DFT results

## AgCu<sub>2</sub>I<sub>4</sub> (space group I-4)
PET-OMat-S (machine-learned potential) results
softest optical mode frequency at q = 0 (negative if unstable): 37.66 1/cm